First-principles data

* intermetallic NbCoGa₂ (P4/mmm, #123), -3% uniaxial strain along [100], other dimensions held: GGA-PBEsol net magnetization 0.06 μB/atom
* langasite-type Zn₃La₃Ge₂SbO₁₄: r2SCAN meta-GGA enthalpy of formation -2.44 eV atom⁻¹
* intermetallic V₂RuIr (Cmcm, #63): r2SCAN meta-GGA worst-axis resistivity scaling figure of merit ρ0 × λ 24.5 ×10⁻¹⁶ Ω m²
* Al₄InSb₃As₂ (I-4m2, #119): DFT-LDA volume per atom 27.2 Å^3/atom
* Hg₂Rb₂TeO₆ (C2/m, #12): r2SCAN meta-GGA electron mass parallel to the b-axis 0.30 m0, effective mass of electrons at an angle of 7° to the crystallographic a axis 0.35 m0, electron effective mass at 7° from the normal to the ab plane 0.64 m0
* cesium rubidium neptunium chloride (Cs₂RbNpCl₆) (P2₁/c, #14): r²SCAN+U magnitude of the Rb quadrupole coupling constant 2.42 MHz, maximum rubidium nuclear quadrupole resonance (NQR) frequency 1.31 MHz
* magnesium beryllium telluride (MgBeTe₂) (Pmn2₁, #31), at 300 K: r²SCAN+rVV10 wavenumber below which modes carry 50% of the heat in a polycrystal with 100 nm grains 66 cm⁻¹, wavenumber below which modes carry 90% of the heat in a polycrystal with 100 nm grains 109 cm⁻¹
* hexagonal Dy(10-10) on top of rhombohedral CuAlO₂(01-12): r²SCAN+rVV10 minimum interfacial distance 2.13 Å, interface dipole Δ -0.08 eV
* palladium phosphide sulfide (Pbcn, #60), hole-type charge carriers: r²SCAN+SOC (remark: The undoped crystal's own electrons and holes change the coefficient by 10 μV/K or more up to 10¹⁹ per cm³ at 900 K, and the second set's often at heavier doping and lower temperature too. Those values, of which some even have their sign reversed, hang on the gap, and on giving electrons and holes the same relaxation time. r2SCAN usually makes a gap too narrow. HSE06 gives these bands a gap of 1.80 eV) thermoelectric power (TEP) at 300 K with doping of 1e+18 per cubic centimetre 720 μV/K, thermoelectric power (TEP) at 300 K with doping of 1e+19 per cubic centimetre 522 μV/K, thermoelectric power (TEP) at 300 K with doping of 1e+20 per cubic centimetre 324 μV/K, thermoelectric power (TEP) at 300 K with doping of 1e+21 per cubic centimetre 129 μV/K
* Bi₄S₃O₄ (Amm2, #38): GGA-PBEsol lowest zone-center optical phonon frequency (negative if imaginary) 48.10 cm⁻¹
* TaZrSeTe₃ (P3m1, #156), +1% biaxial strain in the (0001) plane: HSE06+D3(BJ) lowest zone-center optical phonon frequency (negative if imaginary) 36.25 cm⁻¹
* C₈H₈ClCuN₂ (P-1, #2): r²SCAN+rVV10 number of electrons in occupied 2p states per C atom 2.8, normalized first moment of the occupied C 2p projected density of states about the VBM -5.61 eV, number of electrons in occupied 3p states per Cl atom 5.6, normalized first moment of the occupied Cl 3p projected density of states about the VBM -3.01 eV